With BEEF-vdW, we obtain for Zr2SnPtSe4Te4 [Cm] a conventional cell volume (Z = 2) of 732.6 Å³ and a volume per atom of 30.53 Å³.